{"compound": "tetragonal Zn₂ScPd₃", "space_group": "P4/mmm", "method": "BEEF-vdW", "cell volume V [Å³]": 96.25, "number of atoms in the cell": 6}
{"compound": "In2Ga4Te3S3", "space_group": "Cm", "method": "r2SCAN+D3(BJ)", "volume of the conventional unit cell (24 atoms) [Å³]": 648.2}
{"compound": "K3YbAt6", "space_group": "C2", "method": "r2SCAN+rVV10", "volume of the unit cell [Å³]": 956.4, "number of atoms in the cell": 20, "volume per atom [Å³]": 47.82}
{"compound": "cubic Rb₃BiS₄", "space_group": "I4̄3m", "method": "DFT (PBEsol)", "unit cell volume (Z = 2) [Å³]": 509.4, "volume per atom [Å³]": 31.84}